1. AuSbS2 (P4mm): PBE+D3(BJ) cell volume V (4 atoms) 85.91 Å³, volume per atom 21.48 Å³